First-principles data

compound  space group  functional  result
C10H13NO3  P-1  r2SCAN + SOC  SOC-induced valence-band spin splitting 0.00 meV; valence-band spin-splitting coefficient α 0.00 eV Å; magnitude of the conduction-band spin splitting 0.00 meV; linear spin-splitting coefficient of the conduction band 0.00 eV Å
Cr2Mn21C6  P1  r2SCAN  elastic constant C24 -3.1 GPa; elastic constant C25 3.8 GPa; elastic constant C26 -4.4 GPa; elastic constant C34 0.2 GPa; elastic constant C35 2.3 GPa; elastic constant C36 -1.1 GPa